compound	symmetry	method	modulus of rigidity (G) [GPa]	Young's modulus [GPa]	Poisson's ratio ν	density ρ [g/cm³]	bulk modulus −V(∂P/∂V) [GPa]	universal elastic anisotropy (A_U)
Mg6Pd2Ag	P-3m1	r2SCAN	25.0	66.7	0.34	4.79	67.9	3.7
TiTaMo4	Cmmm	r2SCAN	106	275	0.30	10.6	229	0.23